DFT results

CaNi2Sb2 (space group I4/mmm) was studied in DFT (r2SCAN), where its interband contribution to ε2 at 3 eV equals 10 and its interband contribution to ε2 at 5 eV equals 6.8.

Within DFT (r2SCAN), Bi2ZnZr3Hf3 (space group #189) is found to have an interband contribution to ε2 at 0.5 eV of 31, an interband contribution to ε2 at 0.75 eV of 27, an interband contribution to ε2 at 1 eV of 28, an interband contribution to ε2 at 1.25 eV of 25, an interband contribution to ε2 at 1.5 eV of 23 and an interband contribution to ε2 at 2 eV of 19.

Within DFT (r2SCAN), AlRh2Mg (space group #225) is found to have an interband contribution to ε2 at 0.5 eV of 16, an interband contribution to ε2 at 0.75 eV of 17, an interband contribution to ε2 at 1 eV of 17, an interband contribution to ε2 at 1.25 eV of 15, an interband contribution to ε2 at 1.5 eV of 14 and an interband contribution to ε2 at 2 eV of 15.

Within DFT (r2SCAN), Zn2Au8Y (space group #12) is found to have an interband contribution to ε2 at 0.5 eV of 87, an interband contribution to ε2 at 0.75 eV of 57, an interband contribution to ε2 at 1 eV of 51, an interband contribution to ε2 at 1.25 eV of 48, an interband contribution to ε2 at 1.5 eV of 41 and an interband contribution to ε2 at 2 eV of 21.

CaIr4P3 (space group P4/mmm) was studied in DFT (r2SCAN), where its interband contribution to ε2 at 0.5 eV equals 18, its interband contribution to ε2 at 0.75 eV equals 15, its interband contribution to ε2 at 1 eV equals 14, its interband contribution to ε2 at 1.25 eV equals 15, its interband contribution to ε2 at 1.5 eV equals 24 and its interband contribution to ε2 at 2 eV equals 20.

Within DFT (r2SCAN), ZnY2Si2 (space group #127) is found to have an interband contribution to ε2 at 0.5 eV of 38, an interband contribution to ε2 at 0.75 eV of 28, an interband contribution to ε2 at 1 eV of 22, an interband contribution to ε2 at 1.25 eV of 23, an interband contribution to ε2 at 1.5 eV of 21 and an interband contribution to ε2 at 2 eV of 16.

Within DFT (r2SCAN), Nb2MoRu (space group P4/mmm) is found to have an interband contribution to ε2 at 0.5 eV of 73, an interband contribution to ε2 at 0.75 eV of 55, an interband contribution to ε2 at 1 eV of 42, an interband contribution to ε2 at 1.25 eV of 42, an interband contribution to ε2 at 1.5 eV of 63 and an interband contribution to ε2 at 2 eV of 37.

Within r2SCAN+rVV10, GaAuTe4 (space group #12) is found to have an interband contribution to ε2 at 0.5 eV of 73, an interband contribution to ε2 at 0.75 eV of 55, an interband contribution to ε2 at 1 eV of 42, an interband contribution to ε2 at 1.25 eV of 39, an interband contribution to ε2 at 1.5 eV of 30 and an interband contribution to ε2 at 2 eV of 26.

Within DFT (r2SCAN), HfScB4 (space group #71) is found to have an interband contribution to ε2 at 3 eV of 14 and an interband contribution to ε2 at 5 eV of 7.0.

Within DFT (r2SCAN), GaPtMn (space group #187) is found to have an interband contribution to ε2 at 3 eV of 13 and an interband contribution to ε2 at 5 eV of 9.3.

Within DFT (r2SCAN), BaCa2Ga2Ge2 (space group Immm) is found to have an interband contribution to ε2 at 0.5 eV of 5.1, an interband contribution to ε2 at 0.75 eV of 7.8, an interband contribution to ε2 at 1 eV of 7.7, an interband contribution to ε2 at 1.25 eV of 9.3, an interband contribution to ε2 at 1.5 eV of 13 and an interband contribution to ε2 at 2 eV of 13.

Within DFT (r2SCAN), Sn4IrRuMg2 (space group #38) is found to have an interband contribution to ε2 at 3 eV of 17 and an interband contribution to ε2 at 5 eV of 11.

Mg8Ni2Ir (space group C2/m) was studied in DFT (r2SCAN), where its interband contribution to ε2 at 0.5 eV equals 89, its interband contribution to ε2 at 0.75 eV equals 60, its interband contribution to ε2 at 1 eV equals 33, its interband contribution to ε2 at 1.25 eV equals 22, its interband contribution to ε2 at 1.5 eV equals 22 and its interband contribution to ε2 at 2 eV equals 17.

Within DFT (r2SCAN), Zr2Ru5GaSi2 (space group P4/mbm) is found to have an interband contribution to ε2 at 3 eV of 22 and an interband contribution to ε2 at 5 eV of 11.

AlHf3 (space group #221) was studied in DFT (r2SCAN), where its interband contribution to ε2 at 0.5 eV equals 59, its interband contribution to ε2 at 0.75 eV equals 57, its interband contribution to ε2 at 1 eV equals 52, its interband contribution to ε2 at 1.25 eV equals 44, its interband contribution to ε2 at 1.5 eV equals 31 and its interband contribution to ε2 at 2 eV equals 32.

PtPd5 (space group #65) was studied in DFT (r2SCAN), where its interband contribution to ε2 at 3 eV equals 9.5 and its interband contribution to ε2 at 5 eV equals 4.6.

Within DFT (r2SCAN), Al6RhSi2 (space group #189) is found to have an interband contribution to ε2 at 3 eV of 26 and an interband contribution to ε2 at 5 eV of 6.2.

VTi2Sc (space group #123) was studied in DFT (r2SCAN), where its interband contribution to ε2 at 0.5 eV equals 23, its interband contribution to ε2 at 0.75 eV equals 30, its interband contribution to ε2 at 1 eV equals 36, its interband contribution to ε2 at 1.25 eV equals 30, its interband contribution to ε2 at 1.5 eV equals 20 and its interband contribution to ε2 at 2 eV equals 20.

CaAg8Zn2 (space group C2/m) was studied in DFT (r2SCAN), where its interband contribution to ε2 at 0.5 eV equals 99, its interband contribution to ε2 at 0.75 eV equals 69, its interband contribution to ε2 at 1 eV equals 42, its interband contribution to ε2 at 1.25 eV equals 28, its interband contribution to ε2 at 1.5 eV equals 22 and its interband contribution to ε2 at 2 eV equals 14.

Within DFT (r2SCAN), Pb2AgK (space group #63) is found to have an interband contribution to ε2 at 3 eV of 14 and an interband contribution to ε2 at 5 eV of 3.4.

Within DFT (r2SCAN), Nb3SeS3 (space group #176) is found to have an interband contribution to ε2 at 3 eV of 10 and an interband contribution to ε2 at 5 eV of 10.

AgPdTe4 (space group P2/m) was studied in r2SCAN+rVV10, where its interband contribution to ε2 at 0.5 eV equals 84, its interband contribution to ε2 at 0.75 eV equals 80, its interband contribution to ε2 at 1 eV equals 55, its interband contribution to ε2 at 1.25 eV equals 38, its interband contribution to ε2 at 1.5 eV equals 30 and its interband contribution to ε2 at 2 eV equals 19.

Cu3PtPd4 (space group #51) was studied in DFT (r2SCAN), where its interband contribution to ε2 at 3 eV equals 10 and its interband contribution to ε2 at 5 eV equals 5.5.

Within DFT (r2SCAN), AlZn2LaSi (space group #44) is found to have an interband contribution to ε2 at 0.5 eV of 86, an interband contribution to ε2 at 0.75 eV of 44, an interband contribution to ε2 at 1 eV of 35, an interband contribution to ε2 at 1.25 eV of 35, an interband contribution to ε2 at 1.5 eV of 27 and an interband contribution to ε2 at 2 eV of 21.

Y2Pd2Pt4Si (space group I4/mmm) was studied in DFT (r2SCAN), where its interband contribution to ε2 at 3 eV equals 10 and its interband contribution to ε2 at 5 eV equals 7.6.

Within DFT (r2SCAN), AlGa5Zr4 (space group #83) is found to have an interband contribution to ε2 at 3 eV of 16 and an interband contribution to ε2 at 5 eV of 12.

Mg2CaBaGe2 (space group #164) was studied in DFT (r2SCAN), where its interband contribution to ε2 at 3 eV equals 16 and its interband contribution to ε2 at 5 eV equals 6.2.

Ga3Co2Hf (space group #191) was studied in DFT (r2SCAN), where its interband contribution to ε2 at 0.5 eV equals 51, its interband contribution to ε2 at 0.75 eV equals 36, its interband contribution to ε2 at 1 eV equals 30, its interband contribution to ε2 at 1.25 eV equals 30, its interband contribution to ε2 at 1.5 eV equals 28 and its interband contribution to ε2 at 2 eV equals 17.

Within DFT (r2SCAN), Ba3Zn8Al3 (space group Immm) is found to have an interband contribution to ε2 at 0.5 eV of 73, an interband contribution to ε2 at 0.75 eV of 47, an interband contribution to ε2 at 1 eV of 32, an interband contribution to ε2 at 1.25 eV of 30, an interband contribution to ε2 at 1.5 eV of 30 and an interband contribution to ε2 at 2 eV of 25.

In3ZnAu4Ba2 (space group #115) was studied in DFT (r2SCAN), where its interband contribution to ε2 at 3 eV equals 5.9 and its interband contribution to ε2 at 5 eV equals 6.2.

Within DFT (r2SCAN), MnCo2Si (space group #123) is found to have an interband contribution to ε2 at 0.5 eV of 28, an interband contribution to ε2 at 0.75 eV of 26, an interband contribution to ε2 at 1 eV of 24, an interband contribution to ε2 at 1.25 eV of 18, an interband contribution to ε2 at 1.5 eV of 14 and an interband contribution to ε2 at 2 eV of 15.

AgRaF6 (space group #166) was studied in DFT (r2SCAN), where its interband contribution to ε2 at 3 eV equals 4.0 and its interband contribution to ε2 at 5 eV equals 0.22.